CeCs$_{3}$Ho$_{2}$Te$_{6}$ (No. 12) by r²SCAN+rVV10 → net magnetic moment excluding Ho 4f moments 0.00 μB per formula unit